Calculations on rhombohedral TaMo$_2$Te$_4$Se$_2$ (space group R3m, no. 160) with HSE yield a computed energy gap of 0.00 eV.
With r²SCAN, we obtain for Pt6In5B2 (space group P-62m) a 2p-projected electron count per B site in the occupied bands of 2.5 and a B 2p-band center vs. E$_F$ (occupied states) of -5.84 eV.
Calculations on orthorhombic MoRu$_4$Al$_3$ (space group Cmmm, no. 65) (Cmmm ordering, 42% unlike pairs) with r²SCAN yield an atomic volume of 13.7 A^3/atom.
With r2SCAN+rVV10 shifted to the HSE06 gap, we obtain for rhombohedral RbBiSeS (space group R3m, no. 160) a real part of the refractive index at 589 nm with the electric field perpendicular to c of 3.37 and a refractive index n$_c$ at 589 nm of 2.96.
Calculations on tetragonal Mg$_2$LaPt$_2$ (space group I4/mmm, no. 139) with PET-OMat-S (machine-learned potential) (remark: without LO-TO splitting) yield an ω$_{max}$(Γ) of 318 1/cm.
With r2SCAN+U, we obtain for NiAlTaO6 (space group Pnn2) an atomic volume of 10.2 A^3/atom.
With r2SCAN+rVV10, we obtain for trigonal CsRbSnCl$_6$ (space group P312, no. 149) an effective mass of electrons of 1.30 m_0.
With r2SCAN+rVV10, we obtain for rhombohedral K$_3$PbIn$_3$Br$_8$ (space group R$\bar{3}$m, no. 166) a zz component of the K electric-field-gradient tensor in its principal axis system of 0.56 ×10²¹ V/m², an asymmetry parameter of the electric field gradient at K of 0.55, an unsigned quadrupole coupling constant (QCC) of K of 0.813 MHz, a K NQR frequency ν$_{NQR}$ (highest line) of 0.426 MHz, a zz component of the Pb electric-field-gradient tensor in its principal axis system of -1.20 ×10²¹ V/m² and an asymmetry parameter of the electric field gradient at Pb of 0.00.
Calculations on tetragonal ZrPd$_2$Au (space group I4/mmm, no. 139) with AM05 yield an atomic volume of 16.3 A^3/atom.
With r2SCAN+U shifted to the HSE06 gap, we obtain for monoclinic Sr$_6$CoRu$_2$O$_{12}$ (space group C2/m, no. 12) a computed E$_{onset}$ − E$_g$ of 0.02 eV, a direct absorption onset at α = 10 μm⁻¹ of 1.83 eV, a linear absorption coefficient (direct transitions, 589 nm) of 5.6 per μm and an ideal solar conversion efficiency of a 0.5 micron thick PV cell without phonon-assisted absorption of 27.6 %.
With r²SCAN, we obtain for Zr2Zn3Ga3 (space group Pmmm) an absorption cross section per unit volume of a small sphere in water from 400 to 700 nm of 9.2 μm²/μm³ and an absorption cross section per unit volume of a small sphere in water from 700 to 1350 nm of 6.9 μm²/μm³.
With r2SCAN+rVV10, we obtain for TiCdAl38Sb40 (space group R3m) an atomic volume of 29.4 A^3/atom.
With r²SCAN, we obtain for tetragonal ZrPt$_{12}$In$_3$ (space group P4/mmm, no. 123) a ΔH$_f$ of -0.63 eV per atom.
With r²SCAN, we obtain for hexagonal Nd$_3$Co$_{13}$B$_2$ (space group P6/mmm, no. 191) (remark: 4f moments left out) a d(log moment)/d(log volume) of 1.21 and a bulk modulus of 148 GPa.
With r²SCAN, we obtain for tetragonal CaMg$_2$Ni$_2$ (space group I4/mmm, no. 139) a L* value of 84, a CIELAB a* (+ red, − green) of 1, a yellowness (b*) of -1 and a chroma C* of 1.
With HSE, we obtain for C incorporated on Ge or Si sites at the boundary between the Ge layer and the underlying Si(110) (1.59×10¹⁴ atoms/cm²) an energy with respect to the main interfacial site when replacing Si in the silicon interior of 0.08 eV, a relative energy (Si site in the 3rd Si atomic layer vs. main interface site) of 0.07 eV, a relative energy (Si site in the 2nd Si atomic layer vs. main interface site) of 0.00 eV and an energy with respect to the main interfacial site when replacing Ge in the germanium interior of 0.26 eV.
Calculations on cubic HfRuRhGa (space group F$\bar{4}$3m, no. 216) (under biaxial strain of +1.5% in the (001) plane) with PET-OMat-S (machine-learned potential) yield a frequency of the lowest Γ-point optical mode (negative values denote imaginary frequencies) of 156.1 1/cm.
With HSE, we obtain for a random mixed crystal of Ca$_{0.65}$Ba$_{0.35}$WO$_4$ (space group C2/c, no. 15) an E$_g$ to the CB edge at the BZ-boundary k-point (0, 0, 1) of 6.01 eV, a band gap from the valence band maximum to the conduction band edge near k = (0.4, 0.37, 1) of 6.08 eV and a band gap from the valence band maximum to the conduction band edge near k = (0.3, 0.06, 1) of 6.16 eV.
Calculations on hexagonal Sc$_2$PdAl$_3$ (space group P6$_3$/mmc, no. 194) with r²SCAN yield an imaginary part of the interband dielectric function at 3 eV of 9.8 and an imaginary part of the interband dielectric function at 5 eV of 12.
With r²SCAN, we obtain for trigonal La$_9$Sn$_3$C$_2$ (space group P$\bar{3}$m1, no. 164) a zz component of the C electric-field-gradient tensor in its principal axis system of 0.10 ×10²¹ V/m² and an asymmetry parameter of the electric field gradient at C of 0.00.
Calculations on trigonal RbHgCrF$_6$ (space group P312, no. 149) with r2SCAN+U yield an energy above the convex hull of 23 meV/atom, a density of 4.54 g/cm3 and an E$_{form}$ (SOC) of -2.584 eV per atom.
With rVV10, we obtain for hexagonal Ga$_2$TeS (space group P6$_3$mc, no. 186) (at 3 GPa) a computed E$_g$ (direct) of 0.389 eV.
With HSE, we obtain for BaSBr (space group Immm) an atomic volume of 35.7 A^3/atom.
With r2SCAN+rVV10 with HSE06 band edges, we obtain for Ge(110)/PbZrO$_3$(001) a hole barrier from the film into the substrate of 2.65 eV and an electron barrier from the substrate into the film of -0.21 eV.
With r²SCAN, we obtain for tetragonal Sr$_3$Sc$_2$O$_5$Te (space group P4/mmm, no. 123) a ΔH$_f$ of -3.22 eV per atom.
With r²SCAN, we obtain for orthorhombic Ca$_2$ZnHfS$_5$ (space group Cmc2$_1$, no. 36) a modulus of rigidity (G) of 29.9 GPa, a modulus of elasticity of 73.9 GPa, a Poisson's coefficient ν of 0.24, a density of 4.18 g/cm3, a bulk modulus of 43.1 GPa and an elastic anisotropy index Aᵁ of 0.81.
With r²SCAN, we obtain for orthorhombic BaInGa$_2$ (space group Pnma, no. 62) a ρλ product along the least favorable axis of 53.8 ×10⁻¹⁶ Ω m².
Calculations on monoclinic Er$_3$Zn$_4$Si$_4$ (space group C2/m, no. 12) with GGA-PBEsol (remark: 4f moments left out) yield a total magnetic moment per atom of 0.00 Bohr magnetons per atom.
With r²SCAN, we obtain for tetragonal Ca$_{12}$Al$_{14}$O$_{33}$ (space group I$\bar{4}$, no. 82) (remark: signs depend on the cell's orientation) a second-harmonic generation coefficient d31 of 0.12 pm/V and a second-harmonic generation coefficient d14 of -0.05 pm/V.
Calculations on Sr3Pd7In2 (space group R-3m) with r²SCAN yield a modulus of rigidity (G) of 34.8 GPa, a modulus of elasticity of 92.3 GPa, a Poisson's coefficient ν of 0.32, a density of 8.25 g/cm3, a bulk modulus of 86.9 GPa and an elastic anisotropy index Aᵁ of 0.38.
With r²SCAN, we obtain for Hf$_3$In on an a-Al$_2$O$_3$ substrate (remark: a learned potential made the glass) a Φ$_m$ of the separated electrode of 3.62 eV and an unrelaxed work of separation of 2.37 J/m².
In the lab, undoped Ta2O5 (phase not stated) shows a band gap of 4.0 eV (approximate). Calculations on Fe incorporated on the Ta sublattice in orthorhombic Ta$_2$O$_5$ (space group Cmmm, no. 65) (sublattice concentration 1/8) with r2SCAN+rVV10 yield a computed widest gap in the density of states around E$_F$ of 0.588 eV and a computed ε(lowest unoccupied) − ε(highest occupied) of 0.588 eV.